Simulation summary

According to r²SCAN, a neutral Rh vacancy in Rh2VSn (I4/mmm) (Rh-rich) has a unrelaxed formation energy of 2.08 eV and a change of net moment of 0.0 μB. According to r²SCAN, a neutral Ga vacancy in Mg5Ga2 (Ibam) (Ga-rich) has a unrelaxed formation energy of 1.49 eV. At the r²SCAN level, V_Se⁰ in Zn4B6O12Se (I-43m, #217) (Se-rich) shows a unrelaxed formation energy of 4.90 eV and a change of net moment of 0.0 μB. At the r²SCAN level, V_O⁰ in Ti8ON7 (Fm-3m, #225) (O-rich) shows a unrelaxed formation energy of 4.93 eV and a change of net moment of 0.0 μB. According to r²SCAN, V_O⁰ in Sn3(PO4)F3 (R3, #146) (site 9b at 0.09 0.94 0.94, O-rich) has a unrelaxed formation energy of 4.97 eV and a change of net moment of 0.0 μB. At the r²SCAN level, V_Sr⁰ in SrCaPdO3 (C2/m, #12) (Sr-rich) shows a unrelaxed formation energy of 8.01 eV. At the r²SCAN level, a neutral Al vacancy in Cu2Al3 (P-3m1) (site 2d at 1/3 2/3 0.65, Al-rich) (remark: ends as Cu on Al's site beside a vacancy of Cu) shows a unrelaxed formation energy of 1.05 eV and a change of net moment of 0.0 μB. At the r²SCAN level, V_Mn⁰ in Mn2Ga5 (P4/mbm, #127) (Mn-rich) shows a unrelaxed formation energy of 1.02 eV and a change of net moment of -2.2 μB. At the r²SCAN level, V_Y⁰ in h-yttrium indium oxide (site 2a at 0 0 0, Y-rich) shows a unrelaxed formation energy of 16.13 eV and a change of net moment of 1 μB. At the r²SCAN level, V_C⁰ in Ti3GaC2 MAX phase (C-rich) shows a unrelaxed formation energy of 3.09 eV and a change of net moment of 0.0 μB. According to r²SCAN, V_Sn⁰ in HoAuSn (F-43m, #216) (Sn-rich) (remark: ends as Au on Sn's site beside a vacancy of Au) has a unrelaxed formation energy of 3.84 eV and a change of net moment without 4f moments of 0.0 μB. At the r²SCAN level, V_Ag⁰ in BaAgF6 (P-1, #2) (Ag-rich) shows a unrelaxed formation energy of 9.00 eV and a change of net moment of 1 μB. At the r²SCAN level, V_Pd⁰ in PdIn (Pm-3m, #221) (Pd-rich) shows a unrelaxed formation energy of 0.93 eV and a change of net moment of 0.0 μB.